HfCo2Sn [P42/mmc], no spin by r²SCAN (remark: doubtful: it includes the strain energy of another functional's geometry) -> energy relative to the ferromagnetically initialized state 252.9 meV per Co atom
tetragonal NbAl2Co [I4/mmm, #139], ferromagnetic (001) sheets with alternating magnetization by r²SCAN (remark: doubtful: it includes the strain energy of another functional's geometry) -> energy relative to the ferromagnetically initialized state 12.53 meV per Co atom